Calculations on Al4N3As (Pmm2) with PBEsol+D3(BJ) yield a cell volume of 98.48 Å³ and a number of formula units Z of 1.
Calculations on HfNb4C5 (R-3m) with r²SCAN+rVV10 yield a cell volume (hexagonal axes) of 342.4 Å³ and a number of atoms in the cell of 30.
With GGA-PBEsol, we obtain for cubic perovskite SrNbO3 a cell volume (Z = 1) of 64.93 Å³.
With r²SCAN, we obtain for CsSi(P2O7)F (P21) a cell volume (24 atoms) of 350.2 Å³ and a volume per atom of 14.59 Å³.
Calculations on C30H18O6 (P-1) with r²SCAN+rVV10 yield a cell volume (54 atoms) of 520.6 Å³ and a volume per atom of 9.640 Å³.
Calculations on Ca2SeS (R3m) with r²SCAN+rVV10 yield a cell volume (hexagonal axes, 36 atoms) of 877.7 Å³ and a volume per atom of 24.38 Å³.
Calculations on BaAu3Tl3 (Pmmn) with SevenNet-l3i5 (machine-learned potential) yield a cell volume of 395.3 Å³ and a number of formula units Z of 2.
Calculations on gamma'-Bi2MoO6 with HSE06+D3 (remark: D3 may have made this false) yield a cell volume (144 atoms) of 2115 Å³.
With BLYP, we obtain for YScGaN3 (Imm2) a cell volume of 151.5 Å³ and a number of atoms in the cell of 12.
Calculations on PbHgS2 (P3m1) with HSE12 yield a cell volume of 242.1 Å³ and a number of atoms in the cell of 8.
With r²SCAN, we obtain for CeB4 (P4/mbm) a cell volume of 210.0 Å³ and a number of atoms in the cell of 20.
Calculations on Tl2BiGaO4 (Pmn2_1) with r²SCAN+rVV10 yield a cell volume of 302.7 Å³ and a number of formula units Z of 2.
With GGA-PBEsol, we obtain for Ag4BC (P4/mmm) a cell volume of 84.69 Å³, a number of formula units Z of 1 and a volume per atom of 14.11 Å³.
With MACE-MPA-0 (machine-learned potential), we obtain for Fe3Pd (C2/m) a cell volume of 208.6 Å³, a number of formula units Z of 4 and a volume per atom of 13.04 Å³.
Calculations on Sr2MgH6 (P-3m1) with GGA-PBEsol yield a cell volume (9 atoms) of 104.9 Å³.
With r²SCAN+SOC, we obtain for Lu2Se3 (R-3c) a cell volume (hexagonal axes) of 809.2 Å³, a number of formula units Z of 6 and a volume per atom of 26.97 Å³.
Calculations on Ti2FeIrCo2Al2 (P-4m2) with GGA-PBEsol yield a cell volume of 99.84 Å³, a number of formula units Z of 1 and a volume per atom of 12.48 Å³.
Calculations on spinel Sn3N4 (Fd-3m) with LDA yield a cell volume (Z = 8) of 714.9 Å³.
With rev-vdW-DF2, we obtain for Sn3GeO4 (P2_1) a cell volume (16 atoms) of 291.8 Å³.
With r²SCAN, we obtain for MgZn3S4 (P3m1) a cell volume of 162.7 Å³ and a number of atoms in the cell of 8.
With r²SCAN, we obtain for Bi2SiO5 (C2/c) a cell volume (Z = 8) of 940.8 Å³ and a volume per atom of 14.70 Å³.
Calculations on KAlSi (P-6m2) with GGA-PBEsol (remark: doubtful: two programs disagree under PBEsol) yield a cell volume of 83.76 Å³ and a number of formula units Z of 1.
With LDA, we obtain for ScHfRuNi (F-43m) a cell volume of 246.2 Å³ and a number of formula units Z of 4.
With r²SCAN, we obtain for Ba4SnGeBi4 (Cm) a cell volume (20 atoms) of 775.5 Å³.
Calculations on Li2CdSnSe4 (Pmn2_1) with r²SCAN+rVV10 yield a cell volume of 413.1 Å³, a number of formula units Z of 2 and a volume per atom of 25.82 Å³.
Calculations on C10H18Cl3N2O5Tb (P-1) with r²SCAN+rVV10 yield a cell volume (Z = 2) of 810.4 Å³ and a volume per atom of 10.39 Å³.
With r²SCAN, we obtain for KNbO3 (Pnma) a cell volume (20 atoms) of 259.6 Å³.
Calculations on In2CoNiBi2 (R3m) with PET-OMat-S (machine-learned potential) yield a cell volume (hexagonal axes) of 397.4 Å³ and a number of atoms in the cell of 18.
With PET-OMAD-S (machine-learned potential), we obtain for half-Heusler TiNiSi a cell volume of 168.4 Å³, a number of formula units Z of 4 and a volume per atom of 14.03 Å³.
With GGA-PBE, we obtain for NaLiNb2O6 (R32) a cell volume (hexagonal axes) of 346.0 Å³ and a number of formula units Z of 3.
Calculations on MgHfAsP (P2/m) with PET-OMat-S (machine-learned potential) yield a cell volume (8 atoms) of 158.9 Å³.
Calculations on La3TlN (Pm-3m) with GGA-PBE yield a cell volume (Z = 1) of 136.0 Å³ and a volume per atom of 27.19 Å³.